PBE+U gives LuTaO4 (P2/c) a theoretical lowest direct bandgap of 4.391 eV.